Computed values

Formula & Space group & Case & Theory & Result \\
\hline
monoclinic PdBa₂Sb₂ & C2/m & - & r2SCAN+rVV10 & ρλ along the worst axis 131 ×10⁻¹⁶ Ω m² \\
tetragonal InAg₂CaS₄ & I4̄2m & - & r2SCAN meta-GGA & 4d-projected electron count per Ag site in the occupied bands 9.7; occupied Ag 4d band center relative to the Fermi level -4.17 eV; 5s-projected electron count per In site in the occupied bands 1.0; occupied In 5s band center relative to the Fermi level -6.93 eV; 5p-projected electron count per In site in the occupied bands 1.6; 3p-projected electron count per S site in the occupied bands 4.9 \\
triclinic InCd₃CuS₅ & P1 & - & r2SCAN meta-GGA & lattice thermal conductivity along the most conductive direction at 300 K (BTE, r2SCAN) 6.73 W/(m K) \\
Zr2N2Se & P63/mmc & - & Boltzmann equation in r2SCAN & fractional contribution of intermode tunnelling to κ_ph at T = 300 K from the phonon Boltzmann equation in r2SCAN 0.66 %; κ_L anisotropy (max/min) at 300 K from the r²SCAN phonon BTE 1.74; 300 K lattice thermal conductivity (LTC) in the lowest-κ direction from r2SCAN Boltzmann transport calculations 12.28 W/(m K); mean relative phonon linewidth at 300 K (BTE, r2SCAN) 0.87 %; directionally averaged lattice thermal conductivity κ_L at 300 K from the r2SCAN phonon BTE 18.36 W/(m K) \\
triclinic SrMnP₂O₈ & P1̄ & - & HSE06 hybrid DFT & calculated band-gap energy 2.15 eV \\
In2GaAl2Sb5 & R3m & at 0.5 GPa & PET-OMat-S (machine-learned potential) & lowest ω_opt(Γ) (< 0 if imaginary) 26.17 cm-1 \\
ZnGaSbTe & Pmm2 & no spin & r2SCAN+rVV10 & calculated density 5.64 g/cm^3; energy of cohesion 2.86 eV per atom \\
cubic Ba₂ScCmO₆ & Fm3̄m & - & r2SCAN meta-GGA & average Bader volume of Ba 23.1 Å3; average Bader volume of Sc 8.2 Å3; average Bader volume of Cm 13.9 Å3; average Bader volume of O 14.0 Å3 \\
monoclinic Cu₂Fe₂Co & P2/m & - & GGA-PBEsol & calculated density 8.903 g/cm^3; mean nearest-neighbor separation 2.455 Å; cell length a 4.405 Å; b-axis length 2.476 Å; c-axis length 10.34 Å; interaxial angle β in the conventional cell 100.1 degrees \\
SiC(110) (F4̄3m)/La₂Hf₂O₇(110) (Fd3̄m) & - & - & r2SCAN+rVV10 with HSE06 band edges & valence band lineup (SiC measured from La₂Hf₂O₇) 1.35 eV; conduction band lineup (SiC measured from La₂Hf₂O₇) -2.33 eV \\
double perovskite ScCa₂SbO₆ & - & - & r2SCAN meta-GGA & mean net atomic charge of Ca from Bader analysis 1.60 e; mean net atomic charge of Sc from Bader analysis 2.11 e; mean net atomic charge of Sb from Bader analysis 3.06 e; mean net atomic charge of O from Bader analysis -1.40 e \\
orthorhombic Al₄BaS₇ & Pmn2₁ & - & r2SCAN shifted to the HSE06 gap & refractive index n along [100] at λ = 589 nm 2.23; refractive index along the b axis at 589 nm 2.21; RI at 589 nm (along c) 2.21 \\